Calculated properties

| formula | symmetry | case | method | remark | computed band gap [eV] |
|---|---|---|---|---|---|
| Cd5SSe4 | I-4 | (100) surface, 14.3 Å film | HSE | - | 1.44 |
| CdHgTe2 | R3m | - | vdW-DF2 | - | 0.00 |
| Ni8GaSi2 | C2/m | - | r²SCAN | - | 0.00 |
| Nd2HfS5 | Pnma | - | HSE | 4f levels left out | 1.81 |
| Tl2HgUI6 | P1 | - | HSE | - | 2.30 |
| Zr3Se | - | (110) film, about 8 Å thick | HSE | - | 0.00 |
| In2GaBP4 | Pmm2 | - | HSE | - | 1.26 |
| C2N2S2Se | Pnma | - | GW (G₀W₀@HSE06) | - | 4.66 |
| NaAcTe2O8 | I-4 | - | HSE | - | 4.29 |
| Sc2GeSb | R-3m | - | GGA-PBEsol | - | 0.00 |
| LuAgTe2 | P-3m1 | (10-10) surface, 11.1 Å film | HLE17 | - | 1.67 |
| Pb4Sn4Se2Te3S3 | Pm | - | r²SCAN | - | 0.17 |